First-principles data

PbO (I4/m) | r²SCAN+rVV10 shifted to the HSE06 gap | ordinary index no at 589 nm (E ⊥ c) 2.56 | index of refraction for c-polarized light (589 nm) 2.49 [experiment: PbO (litharge, P4/nmm): refractive index = 2.665 (at 589 nm, in the basal plane); PbO (tetragonal (litharge)): refractive index = 2.535 (single crystal, at 670.8 nm, along c, 298 K)]
PdSnS (Pca21), holes | HSE06+SOC | maximum power factor divided by relaxation time at 300 K 20 ×10¹⁰ W/(m K² s) | maximum power factor divided by relaxation time at 600 K 45 ×10¹⁰ W/(m K² s) | maximum power factor divided by relaxation time at 900 K 64 ×10¹⁰ W/(m K² s)
Zn2AlO2N (Cmc2_1), Vac_Zn | r²SCAN with HSE06 band edges | (2-/-) double acceptor level above the valence band 2.69 eV | (2-/-) double acceptor level below the conduction band 0.62 eV
Se2S (C2) | r²SCAN+rVV10 and r²SCAN | maximum longitudinal piezoelectric coefficient e33* 0.55 C m⁻² | max. longitudinal piezo coefficient d 67.9 pC/N | largest shear piezoelectric modulus d 145 pC/N | absolute value of the hydrostatic piezoelectric charge coefficient 15.4 pC/N | maximum longitudinal piezoelectric voltage coefficient 575 mV m/N | maximum k_t² 18.9 %
HfZrO4 (P-4m2) | r²SCAN | dω/dP of the highest-frequency phonon 3.2 cm-1/GPa | −d ln ω_max/d ln V 0.90 | lowest mode Grüneisen constant from 50 cm-1 upwards -1.59 | B 188 GPa
YSi2 (10-10) [P6/mmm]/Y2C3 (100) [I-43d] | r²SCAN+rVV10 | work of separation W_sep 2.03 J/m2 | shortest nearest-neighbour distance across the interface 2.43 Å | contact potential difference (CPD) 1.72 eV
NaGaCl2F2 (Cmcm) | HSE | calculated energy band gap 5.66 eV
BaInP (Pnma) | r²SCAN+SOC (remark: doubtful: it includes the strain energy of another functional's geometry) | formation energy from the elements -0.96 eV per atom